Simulation summary

La4CuGa3 [P4/mmm]
functional: r2SCAN
width of the photon-energy range with hyperbolic dispersion: 0.00 eV
mean imaginary part of the interband dielectric function from 800 to 2500 nm: 37

Sc4Mg3Ag [P4/mmm]
functional: r2SCAN
width of the photon-energy range with hyperbolic dispersion: 0.00 eV
mean imaginary part of the interband dielectric function from 800 to 2500 nm: 23

Sr2Cu5Ga4 [Fmmm]
functional: r2SCAN
width of the photon-energy range with hyperbolic dispersion: 0.00 eV
mean imaginary part of the interband dielectric function from 800 to 2500 nm: 34

Ca2Pt7GaP3 [I-4m2]
functional: r2SCAN
width of the photon-energy range with hyperbolic dispersion: 0.00 eV
mean imaginary part of the interband dielectric function from 800 to 2500 nm: 31

NbRh2Al3 [P4/mmm]
functional: r2SCAN
width of the photon-energy range with hyperbolic dispersion: 0.00 eV
mean imaginary part of the interband dielectric function from 800 to 2500 nm: 32

Ag4InGa3 [Imm2]
functional: r2SCAN
width of the photon-energy range with hyperbolic dispersion: 0.00 eV
mean imaginary part of the interband dielectric function from 800 to 2500 nm: 58

Y2Au3ZnAl4 [P-4m2]
functional: r2SCAN
width of the photon-energy range with hyperbolic dispersion: 0.00 eV
mean imaginary part of the interband dielectric function from 800 to 2500 nm: 26

La3PdZn2 [P4/mmm]
functional: r2SCAN
width of the photon-energy range with hyperbolic dispersion: 0.00 eV
mean imaginary part of the interband dielectric function from 800 to 2500 nm: 37

YSc2Rh3 [P4/mmm]
functional: r2SCAN
width of the photon-energy range with hyperbolic dispersion: 0.00 eV
mean imaginary part of the interband dielectric function from 800 to 2500 nm: 38

La3Zn2Al9 [Immm]
functional: r2SCAN
width of the photon-energy range with hyperbolic dispersion: 0.00 eV
mean imaginary part of the interband dielectric function from 800 to 2500 nm: 49

Ag2Zn4Al3 [C2/m]
functional: r2SCAN
width of the photon-energy range with hyperbolic dispersion: 0.00 eV
mean imaginary part of the interband dielectric function from 800 to 2500 nm: 72

HfZr2Pd5 [Pbam]
functional: r2SCAN
width of the photon-energy range with hyperbolic dispersion: 0.00 eV
mean imaginary part of the interband dielectric function from 800 to 2500 nm: 39

Mg2Ni12P7 [P-6]
functional: r2SCAN
width of the photon-energy range with hyperbolic dispersion: 0.00 eV
mean imaginary part of the interband dielectric function from 800 to 2500 nm: 37

Mg2MnNi3 [P6_3/mmc]
functional: r2SCAN
width of the photon-energy range with hyperbolic dispersion: 0.00 eV
mean imaginary part of the interband dielectric function from 800 to 2500 nm: 39

La2Rh3Ge [R-3m]
functional: r2SCAN
width of the photon-energy range with hyperbolic dispersion: 0.00 eV
mean imaginary part of the interband dielectric function from 800 to 2500 nm: 34

Ca4Ag2Ge [R-3m]
functional: r2SCAN
width of the photon-energy range with hyperbolic dispersion: 0.00 eV
mean imaginary part of the interband dielectric function from 800 to 2500 nm: 29

Y3Ru2Rh [P4/mmm]
functional: r2SCAN
width of the photon-energy range with hyperbolic dispersion: 0.00 eV
mean imaginary part of the interband dielectric function from 800 to 2500 nm: 18

ZnIn5Ga [C2/c]
functional: r2SCAN
width of the photon-energy range with hyperbolic dispersion: 0.00 eV
mean imaginary part of the interband dielectric function from 800 to 2500 nm: 95

Ca2Pt4SnSi3 [P-4m2]
functional: r2SCAN
width of the photon-energy range with hyperbolic dispersion: 0.00 eV
mean imaginary part of the interband dielectric function from 800 to 2500 nm: 39

Y5HfAs6 [C2/m]
functional: r2SCAN
width of the photon-energy range with hyperbolic dispersion: 0.00 eV
mean imaginary part of the interband dielectric function from 800 to 2500 nm: 3.1

YMgCo2Ge2 [P-3m1]
functional: r2SCAN
width of the photon-energy range with hyperbolic dispersion: 0.00 eV
mean imaginary part of the interband dielectric function from 800 to 2500 nm: 24

BaAu4Ga4 [P4_2/nmc]
functional: r2SCAN
width of the photon-energy range with hyperbolic dispersion: 0.00 eV
mean imaginary part of the interband dielectric function from 800 to 2500 nm: 50

Ni5Zn2As [I4/mmm]
functional: r2SCAN
width of the photon-energy range with hyperbolic dispersion: 0.00 eV
mean imaginary part of the interband dielectric function from 800 to 2500 nm: 45

FePd3 [Imm2]
functional: r2SCAN
width of the photon-energy range with hyperbolic dispersion: 0.00 eV
mean imaginary part of the interband dielectric function from 800 to 2500 nm: 40